First-principles data

Calculations on Li2PdSb (F-43m, No. 216) with r²SCAN with the coupling to phonons yield a Sommerfeld constant γ from r2SCAN of 4.19 mJ/(mol K²).

Calculations on Ti2ZnAl (P4/mmm) with r²SCAN with the coupling to phonons yield a Sommerfeld constant γ from r2SCAN of 11.64 mJ/(mol K²).

With r²SCAN with the coupling to phonons, we obtain for Sc2BeZn (Fm-3m, No. 225) a Sommerfeld constant γ from r2SCAN of 9.06 mJ/(mol K²).

With r²SCAN with the coupling to phonons, we obtain for Li4MgAl (Immm) a Sommerfeld constant γ from r2SCAN of 6.85 mJ/(mol K²).

Calculations on LiAuSn (P63/mmc, No. 194) with r²SCAN with the coupling to phonons yield a Sommerfeld constant γ from r2SCAN of 3.10 mJ/(mol K²).

Calculations on La4PtZn (Pmn21, No. 31) with r²SCAN with the coupling to phonons yield a Sommerfeld constant γ from r2SCAN of 30.89 mJ/(mol K²).

With r²SCAN with the coupling to phonons, we obtain for MgCuGe (P4/nmm, No. 129) a Sommerfeld constant γ from r2SCAN of 2.58 mJ/(mol K²).

With r²SCAN with the coupling to phonons, we obtain for LuYAg2 (Fm-3m, No. 225) a Sommerfeld constant γ from r2SCAN of 6.75 mJ/(mol K²).

Calculations on YMgSn (I4/mmm, No. 139) with r²SCAN with the coupling to phonons yield a Sommerfeld constant γ from r2SCAN of 3.05 mJ/(mol K²).

Calculations on CdI2-type RhTe2 with r²SCAN with the coupling to phonons yield a Sommerfeld constant γ from r2SCAN of 7.53 mJ/(mol K²).